Calculated properties

HfH2(101) [I4/mmm] grown on CuBSe2(110) [I-42d] / r2SCAN+rVV10 (remark: this method failed a lab check: work of separation) / interfacial work of separation: 1.14 J m-2
P42/mnm MgF2(110) on Pa-3 RuTe2(110) / r2SCAN+rVV10 / interfacial work of separation: 0.38 J m-2 / shortest nearest-neighbour distance across the interface: 2.59 Å / interface dipole potential: -0.03 eV
Si(100) [Fd-3m] grown on Bi2TeO6(010) [Cmce] / r2SCAN+rVV10 / interfacial work of separation: 3.67 J m-2 / shortest nearest-neighbour distance across the interface: 1.64 Å / interface dipole potential: -1.41 eV
I-42d AgGaSe2(110) on I-42d AgAlSe2(110), fit 3 / r2SCAN+rVV10 / interfacial work of separation: 0.51 J m-2 / smallest atom-to-atom distance between the two slabs: 2.40 Å / interface dipole energy: -0.07 eV
Pt(111) [Fm-3m] grown on Pr(0001) [P6_3/mmc] / r2SCAN+rVV10 / interfacial work of separation: 4.60 J m-2 / shortest nearest-neighbour distance across the interface: 2.67 Å / Φ(Pt) − Φ(Pr): 2.45 eV
Pd(110) [Fm-3m] grown on Bi2S3(100) [Pnma] / r2SCAN+rVV10 (remark: this method failed a lab check: work of separation) / interfacial work of separation: 2.01 J m-2
HfO2(110) [Pca2_1] grown on MgTiO3(10-14) [R-3] / r2SCAN+rVV10 / interfacial work of separation: 2.03 J m-2 / shortest nearest-neighbour distance across the interface: 1.96 Å / interface dipole potential: -0.811 eV
Cu2ZnGeSe4(001) [I-42m] grown on GaAs(110) [F-43m], coincidence cell 2 / r2SCAN+rVV10 / interfacial work of separation: 0.513 J m-2 / shortest nearest-neighbour distance across the interface: 2.38 Å / interface dipole potential: -0.0579 eV